Simulation summary

Formula; Symmetry; System; Method; Result
rhombohedral Au2Mn21C6; R3m; far pair; AM05; "density of states N(E) averaged over approximately EF ± 0.4 eV 1.178 states/eV per atom; spin polarization near EF 0.78 %; total spin moment per cell 1.019 Bohr magnetons; maximum spin magnetic moment on a single atom 0.840 Bohr magnetons"
tetragonal Zn7PtSr2; P-4m2; neutral antisite platinum on the zinc sublattice (Pt(Zn)) (site 1 of 5), 30-atom cell; TASK; density of states N(E) averaged over approximately EF ± 0.4 eV 0.378 states/eV per atom